Compound  Symmetry  Case  Theory  Result
monoclinic calcium nickel germanide Ca$_{2}$NiGe$_{6}$  C2/m, no. 12  -  DFT-r2SCAN  net magnetic moment 0.00 μB per atom
trigonal magnesium zinc oxide MgZn$_{2}$O$_{3}$  P3m1, no. 156  uniaxial strain ∥ [0001]: +1%  rigid-ion Morse (force field)  energy relative to the unstrained cell 0.622 meV/atom; uniaxial stress, positive in tension 1.743 GPa